Calculated properties

Formula & Space group & Theory & Result \\
\hline
CdZn$_2$Se$_3$ & Cc & DFT-r2SCAN & shear modulus 24 GPa; Young's modulus 63 GPa \\
HfAgGe$_2$ & P4/nmm & DFT-r2SCAN & shear modulus 61.2 GPa; Young's modulus 157 GPa; Poisson ratio 0.28; density 10.1 g/cm³; hydrostatic bulk modulus 118 GPa; universal anisotropy index 0.45 \\
LaMgCuGa$_2$ & I$\bar{4}$m2 & DFT-r2SCAN & shear modulus 43.8 GPa; Young's modulus 109 GPa; Poisson ratio 0.25; density 5.95 g/cm³; hydrostatic bulk modulus 71.7 GPa; universal anisotropy index 0.24 \\
Ti$_3$MnNi$_{12}$H$_4$ & P4/mmm & DFT-r2SCAN & shear modulus 87 GPa; Young's modulus 229 GPa \\
Hf$_9$W$_4$Se & P6$_3$/mmc & DFT-r2SCAN & shear modulus 64 GPa; Young's modulus 167 GPa \\
FeRh$_8$ & I4/mmm & DFT-r2SCAN & shear modulus 141 GPa; Young's modulus 358 GPa; Poisson ratio 0.27; density 11.9 g/cm³; hydrostatic bulk modulus 263 GPa; universal anisotropy index 0.40 \\
Zr$_9$Ga$_2$C$_6$ & C2/m & DFT-r2SCAN & shear modulus 88 GPa; Young's modulus 214 GPa \\
NaPrPb & Pnma & DFT-r2SCAN & shear modulus 23 GPa; Young's modulus 58 GPa \\